First-principles data

IrS2 (Pnma), electrons by r2SCAN + spin-orbit coupling (remark: The undoped crystal's own electrons and holes change the coefficient by 10 μV/K or more up to 10¹⁹ per cm³ at 600 K and up to 10²⁰ at 900 K, and the second set's often at heavier doping and lower temperature too. Those values, of which some even have their sign reversed, hang on the gap, and on giving electrons and holes the same relaxation time. r2SCAN usually makes a gap too narrow. HSE06 gives these bands a gap of 1.11 eV) → Seebeck coefficient at 300 K (doping 1e+18 per cm³) -571 μV/K, Seebeck coefficient at 300 K (doping 1e+19 per cm³) -374 μV/K, Seebeck coefficient at 300 K (doping 1e+20 per cm³) -190 μV/K, Seebeck coefficient at 300 K (doping 1e+21 per cm³) -94 μV/K
Zr3Al4C6 (R-3m), holes by HSE06 + spin-orbit coupling → Seebeck coefficient at 300 K (doping 1e+20 per cm³) -1 μV/K, Seebeck coefficient at 300 K (doping 1e+21 per cm³) 2 μV/K
Y2Te4O11 (C2/c), holes by r2SCAN + spin-orbit coupling → Seebeck coefficient at 300 K (doping 1e+18 per cm³) 624 μV/K, Seebeck coefficient at 300 K (doping 1e+19 per cm³) 427 μV/K, Seebeck coefficient at 300 K (doping 1e+20 per cm³) 238 μV/K
Ca4Al6O12S (I-43m), holes by HSE06 + spin-orbit coupling (remark: The holes are so heavy that they may hop rather than move in bands, which the calculation assumes) → Seebeck coefficient at 300 K (doping 1e+18 per cm³) 805 μV/K, Seebeck coefficient at 300 K (doping 1e+19 per cm³) 607 μV/K, Seebeck coefficient at 300 K (doping 1e+20 per cm³) 408 μV/K, Seebeck coefficient at 300 K (doping 1e+21 per cm³) 204 μV/K
BaIn2Se2S2 (Cccm), holes by r2SCAN + spin-orbit coupling → Seebeck coefficient at 300 K (doping 1e+18 per cm³) 509 μV/K, Seebeck coefficient at 300 K (doping 1e+19 per cm³) 315 μV/K, Seebeck coefficient at 300 K (doping 1e+20 per cm³) 147 μV/K, Seebeck coefficient at 300 K (doping 1e+21 per cm³) 60 μV/K
C6H5NO7PbS (P-1), electrons by r2SCAN + spin-orbit coupling (remark: The electrons are so heavy that they may hop rather than move in bands, which the calculation assumes) → Seebeck coefficient at 300 K (doping 1e+18 per cm³) -698 μV/K, Seebeck coefficient at 300 K (doping 1e+19 per cm³) -500 μV/K, Seebeck coefficient at 300 K (doping 1e+20 per cm³) -302 μV/K, Seebeck coefficient at 300 K (doping 1e+21 per cm³) -101 μV/K
Cs2PdSb2 (Cmcm), conduction-band electrons by HSE06 + spin-orbit coupling → Seebeck coefficient at 300 K (doping 1e+18 per cm³) -574 μV/K, Seebeck coefficient at 300 K (doping 1e+19 per cm³) -377 μV/K, Seebeck coefficient at 300 K (doping 1e+20 per cm³) -193 μV/K, Seebeck coefficient at 300 K (doping 1e+21 per cm³) -62 μV/K
BaAl(BO3)F2 (P-62c), holes by r2SCAN + spin-orbit coupling (remark: The holes are so heavy that they may hop rather than move in bands, which the calculation assumes) → Seebeck coefficient at 300 K (doping 1e+18 per cm³) 808 μV/K, Seebeck coefficient at 300 K (doping 1e+19 per cm³) 609 μV/K, Seebeck coefficient at 300 K (doping 1e+20 per cm³) 410 μV/K, Seebeck coefficient at 300 K (doping 1e+21 per cm³) 211 μV/K
wurtzite-derived Zn3WN4, holes by HSE06 + spin-orbit coupling → Seebeck coefficient at 300 K (doping 1e+18 per cm³) 523 μV/K, Seebeck coefficient at 300 K (doping 1e+19 per cm³) 327 μV/K, Seebeck coefficient at 300 K (doping 1e+20 per cm³) 149 μV/K, Seebeck coefficient at 300 K (doping 1e+21 per cm³) 73 μV/K
Bi2In2Se5 (P-3m1), conduction-band electrons by HSE06 + spin-orbit coupling → Seebeck coefficient at 300 K (doping 1e+18 per cm³) 10 μV/K, Seebeck coefficient at 300 K (doping 1e+19 per cm³) 10 μV/K, Seebeck coefficient at 300 K (doping 1e+20 per cm³) 8 μV/K, Seebeck coefficient at 300 K (doping 1e+21 per cm³) -23 μV/K
ordered Hg0.5Zn0.5S (P-4m2), holes by HSE06 + spin-orbit coupling → Seebeck coefficient at 300 K (doping 1e+18 per cm³) 520 μV/K, Seebeck coefficient at 300 K (doping 1e+19 per cm³) 324 μV/K, Seebeck coefficient at 300 K (doping 1e+20 per cm³) 145 μV/K, Seebeck coefficient at 300 K (doping 1e+21 per cm³) 51 μV/K
Ba2PCl (R-3m), holes by HSE06 + spin-orbit coupling → Seebeck coefficient at 300 K (doping 1e+18 per cm³) 742 μV/K, Seebeck coefficient at 300 K (doping 1e+19 per cm³) 543 μV/K, Seebeck coefficient at 300 K (doping 1e+20 per cm³) 346 μV/K, Seebeck coefficient at 300 K (doping 1e+21 per cm³) 157 μV/K